DFT results

SrBiCuS₃ in P2₁/m, No. 11 | r2SCAN shifted to the HSE06 gap | long-wavelength refractive index: 2.71 | ε∞: 7.36 | 589 nm refractive index: 2.97 | long-wavelength birefringence: 0.133 | birefringence value (Δn) at λ = 589 nm: 0.217 | E_onset (direct absorption, α = 1/μm): 2.33 eV
Ba₂AtBrF₂ in P4mm, No. 99 | r2SCAN+rVV10 shifted to the HSE06 gap | long-wavelength refractive index: 1.88 | ε∞: 3.52 | 589 nm refractive index: 1.92 | long-wavelength birefringence: 0.023 | birefringence value (Δn) at λ = 589 nm: 0.025 | Vd: 31
Cr(C₃H₆O)₂(SCN)₂ in P1̄, No. 2 | r2SCAN+rVV10 shifted to the HSE06 gap | long-wavelength refractive index: 1.77 | ε∞: 3.14 | 589 nm refractive index: 1.84 | long-wavelength birefringence: 0.417 | birefringence value (Δn) at λ = 589 nm: 0.479 | E_onset (direct absorption, α = 1/μm): 2.66 eV
Hg₂Br₃F in C2/m, No. 12 | r2SCAN+rVV10 shifted to the HSE06 gap | long-wavelength refractive index: 1.96 | ε∞: 3.85 | 589 nm refractive index: 2.03 | long-wavelength birefringence: 0.253 | birefringence value (Δn) at λ = 589 nm: 0.281 | Vd: 19
K₃In₃SnS₈ in R3̄m, No. 166 | r2SCAN+rVV10 shifted to the HSE06 gap | long-wavelength refractive index: 2.27 | ε∞: 5.15 | 589 nm refractive index: 2.38 | long-wavelength birefringence: 0.116 | birefringence value (Δn) at λ = 589 nm: 0.147 | E_onset (direct absorption, α = 1/μm): 2.94 eV
KPb₂F₅ in Cmcm, No. 63 | r2SCAN shifted to the HSE06 gap | long-wavelength refractive index: 1.58 | ε∞: 2.51 | 589 nm refractive index: 1.61 | long-wavelength birefringence: 0.004 | birefringence value (Δn) at λ = 589 nm: 0.009 | Vd: 31
KYGeSe₄ in P2₁, No. 4 | r2SCAN+rVV10 shifted to the HSE06 gap | long-wavelength refractive index: 2.40 | ε∞: 5.74 | 589 nm refractive index: 2.57 | long-wavelength birefringence: 0.145 | birefringence value (Δn) at λ = 589 nm: 0.200 | E_onset (direct absorption, α = 1/μm): 2.72 eV
RbZn4SbO7 in P63mc | r2SCAN shifted to the HSE06 gap | long-wavelength refractive index: 1.92 | ε∞: 3.68 | 589 nm refractive index: 1.98 | long-wavelength birefringence: 0.009 | birefringence value (Δn) at λ = 589 nm: 0.012 | Vd: 14
RbBe₂RhF₈ in R3̄m, No. 166 | r2SCAN shifted to the HSE06 gap | long-wavelength refractive index: 1.44 | ε∞: 2.07 | 589 nm refractive index: 1.45 | long-wavelength birefringence: 0.021 | birefringence value (Δn) at λ = 589 nm: 0.022 | Vd: 54
Cu₂MnSnTe₂Se₂ in C2, No. 5 | r2SCAN+rVV10 shifted to the HSE06 gap | long-wavelength refractive index: 3.31 | ε∞: 10.9 | 589 nm refractive index: 3.23 | long-wavelength birefringence: 0.294 | birefringence value (Δn) at λ = 589 nm: 0.450 | E_onset (direct absorption, α = 1/μm): 0.83 eV
Tl₂BaWF₈ in P1̄, No. 2 | r2SCAN+U shifted to the HSE06 gap | long-wavelength refractive index: 1.74 | ε∞: 3.01 | 589 nm refractive index: 1.79 | long-wavelength birefringence: 0.059 | birefringence value (Δn) at λ = 589 nm: 0.102 | E_onset (direct absorption, α = 1/μm): 2.25 eV
YCl₃·6H₂O in P2/c, No. 13 | r2SCAN+rVV10 shifted to the HSE06 gap | long-wavelength refractive index: 1.60 | ε∞: 2.56 | 589 nm refractive index: 1.61 | long-wavelength birefringence: 0.008 | birefringence value (Δn) at λ = 589 nm: 0.008 | Vd: 57
LiSrCuO₂ in P2/c, No. 13 | r2SCAN shifted to the HSE06 gap | long-wavelength refractive index: 2.03 | ε∞: 4.11 | 589 nm refractive index: 2.10 | long-wavelength birefringence: 0.114 | birefringence value (Δn) at λ = 589 nm: 0.156 | Vd: 18
ZrSnSe₃ in C2/m, No. 12 | r2SCAN+rVV10 shifted to the HSE06 gap | long-wavelength refractive index: 3.21 | ε∞: 10.3 | 589 nm refractive index: 4.26 | long-wavelength birefringence: 0.229 | birefringence value (Δn) at λ = 589 nm: 0.849 | E_onset (direct absorption, α = 1/μm): 1.22 eV
K₂CdCl₃F in Immm, No. 71 | r2SCAN+rVV10 shifted to the HSE06 gap | long-wavelength refractive index: 1.62 | ε∞: 2.63 | 589 nm refractive index: 1.64 | long-wavelength birefringence: 0.056 | birefringence value (Δn) at λ = 589 nm: 0.061 | Vd: 45
CuMoC₂O₄NH₅ in P1̄, No. 2 | r2SCAN shifted to the HSE06 gap | long-wavelength refractive index: 1.82 | ε∞: 3.31 | 589 nm refractive index: 1.87 | long-wavelength birefringence: 0.126 | birefringence value (Δn) at λ = 589 nm: 0.161 | Vd: 22
Bi₂CoSnO₆ in P2₁/c, No. 14 | r2SCAN+U shifted to the HSE06 gap | long-wavelength refractive index: 2.36 | ε∞: 5.58 | 589 nm refractive index: 2.46 | long-wavelength birefringence: 0.040 | birefringence value (Δn) at λ = 589 nm: 0.045 | Vd: 19
rubidium tetrafluoroaluminate (RbAlF₄) in I4/mcm, No. 140 | r2SCAN shifted to the HSE06 gap | long-wavelength refractive index: 1.40 | ε∞: 1.96 | 589 nm refractive index: 1.40 | long-wavelength birefringence: 0.004 | birefringence value (Δn) at λ = 589 nm: 0.004 | Vd: 130
CaCu₃O₄ in Cmmm, No. 65 | r2SCAN shifted to the HSE06 gap | long-wavelength refractive index: 2.32 | ε∞: 5.40 | 589 nm refractive index: 2.50 | long-wavelength birefringence: 0.746 | birefringence value (Δn) at λ = 589 nm: 0.970 | Vd: 9.1
C₉H₁₄N₄O₄ in P2₁, No. 4 | r2SCAN+rVV10 shifted to the HSE06 gap | long-wavelength refractive index: 1.69 | ε∞: 2.85 | 589 nm refractive index: 1.71 | long-wavelength birefringence: 0.275 | birefringence value (Δn) at λ = 589 nm: 0.310 | Vd: 34
Ba₁₁InSb₉ in Iba2, No. 45 | r2SCAN+rVV10 shifted to the HSE06 gap | long-wavelength refractive index: 3.27 | ε∞: 10.7 | 589 nm refractive index: 3.91 | long-wavelength birefringence: 0.074 | birefringence value (Δn) at λ = 589 nm: 0.431 | E_onset (direct absorption, α = 1/μm): 1.40 eV
Rb₂SmTmO₄ in P2/m, No. 10 | r2SCAN shifted to the HSE06 gap | long-wavelength refractive index: 1.83 | ε∞: 3.37 | 589 nm refractive index: 1.86 | long-wavelength birefringence: 0.068 | birefringence value (Δn) at λ = 589 nm: 0.073 | Vd: 41
Bi₃NbO₇ in C222₁, No. 20 | r2SCAN shifted to the HSE06 gap | long-wavelength refractive index: 2.44 | ε∞: 5.93 | 589 nm refractive index: 2.56 | long-wavelength birefringence: 0.043 | birefringence value (Δn) at λ = 589 nm: 0.041 | Vd: 15
LiCaCoH₆ in F4̄3m, No. 216 | r2SCAN shifted to the HSE06 gap | long-wavelength refractive index: 1.90 | ε∞: 3.63 | 589 nm refractive index: 1.94 | Vd: 34 | E_onset (direct absorption, α = 1/μm): 4.81 eV | computed energy difference ΔE (absorption onset minus band gap): 0.32 eV
Na₂ThP₂ in P3̄m1, No. 164 | r2SCAN shifted to the HSE06 gap | long-wavelength refractive index: 2.89 | ε∞: 8.35 | 589 nm refractive index: 3.67 | long-wavelength birefringence: 0.340 | birefringence value (Δn) at λ = 589 nm: 0.728 | E_onset (direct absorption, α = 1/μm): 2.25 eV
apatite-type Sr₅V₃O₁₂Br | r2SCAN shifted to the HSE06 gap | long-wavelength refractive index: 1.90 | ε∞: 3.60 | 589 nm refractive index: 1.94 | long-wavelength birefringence: 0.005 | birefringence value (Δn) at λ = 589 nm: 0.005 | Vd: 31
K₂Cr₂PuS₆ in C2/m, No. 12 | r2SCAN shifted to the HSE06 gap | long-wavelength refractive index: 2.38 | ε∞: 5.66 | 589 nm refractive index: 2.61 | long-wavelength birefringence: 0.341 | birefringence value (Δn) at λ = 589 nm: 0.566 | E_onset (direct absorption, α = 1/μm): 2.32 eV
Rb3Tl(SeO4)2 in P-3m1 | r2SCAN shifted to the HSE06 gap | long-wavelength refractive index: 1.71 | ε∞: 2.92 | 589 nm refractive index: 1.74 | long-wavelength birefringence: 0.027 | birefringence value (Δn) at λ = 589 nm: 0.029 | Vd: 36
Np2SnCl8 in C2/m | r2SCAN+rVV10 shifted to the HSE06 gap | long-wavelength refractive index: 2.00 | ε∞: 3.98 | 589 nm refractive index: 2.06 | long-wavelength birefringence: 0.157 | birefringence value (Δn) at λ = 589 nm: 0.189 | Vd: 20
Tl2Bi2NpS6 in C2/m | r2SCAN+rVV10 shifted to the HSE06 gap | long-wavelength refractive index: 2.81 | ε∞: 7.91 | 589 nm refractive index: 3.10 | long-wavelength birefringence: 0.135 | birefringence value (Δn) at λ = 589 nm: 0.178 | E_onset (direct absorption, α = 1/μm): 2.37 eV
SrPb2S3 in Immm | r2SCAN+rVV10 shifted to the HSE06 gap | long-wavelength refractive index: 2.98 | ε∞: 8.87 | 589 nm refractive index: 3.56 | long-wavelength birefringence: 0.244 | birefringence value (Δn) at λ = 589 nm: 0.715 | E_onset (direct absorption, α = 1/μm): 2.15 eV
Sr₃CoScO₆ in R3̄c, No. 167 | r2SCAN+U shifted to the HSE06 gap | long-wavelength refractive index: 1.99 | ε∞: 3.96 | 589 nm refractive index: 2.04 | long-wavelength birefringence: 0.110 | birefringence value (Δn) at λ = 589 nm: 0.124 | Vd: 31